DFT results

Calculations on tetragonal IrOSbY (space group P4/nmm) with r2SCAN yield an interband ε2 at 0.5 eV of 0.26, an interband ε2 at 0.75 eV of 1.2, an interband ε2 at 1 eV of 7.4, an interband ε2 at 1.25 eV of 8.4, an interband ε2 at 1.5 eV of 5.7 and an interband ε2 at 2 eV of 11.

With r2SCAN, we obtain for tetragonal Al (space group I4/mmm) an interband ε2 at 3 eV of 3.9 and an interband ε2 at 5 eV of 0.94.

Calculations on orthorhombic Cu5PtZn6 (space group Immm) with r2SCAN yield an interband ε2 at 3 eV of 9.5 and an interband ε2 at 5 eV of 6.2.

Calculations on CaNiAs2 (space group Cmcm) with r2SCAN yield an interband ε2 at 3 eV of 9.0 and an interband ε2 at 5 eV of 8.2.

Calculations on orthorhombic RhTa2Ti5 (space group Fmm2) with r2SCAN yield an interband ε2 at 0.5 eV of 92, an interband ε2 at 0.75 eV of 73, an interband ε2 at 1 eV of 51, an interband ε2 at 1.25 eV of 40, an interband ε2 at 1.5 eV of 30 and an interband ε2 at 2 eV of 24.

With r2SCAN, we obtain for tetragonal Nb3Ru4V (space group P4/mmm) an interband ε2 at 0.5 eV of 86, an interband ε2 at 0.75 eV of 62, an interband ε2 at 1 eV of 36, an interband ε2 at 1.25 eV of 36, an interband ε2 at 1.5 eV of 34 and an interband ε2 at 2 eV of 30.

With r2SCAN, we obtain for cubic Co3Ga2MnV2 (space group Pn-3m) an interband ε2 at 3 eV of 23 and an interband ε2 at 5 eV of 7.3.

Calculations on tetragonal Ga10La2Ni (space group I4/mmm) with r2SCAN yield an interband ε2 at 3 eV of 20 and an interband ε2 at 5 eV of 7.4.